DFT results

Q: What does r2SCAN give for TlPaO3 (Pm-3m, #221)?
A: The unit-cell volume is 83.90 Å³ and the number of atoms in the cell is 5.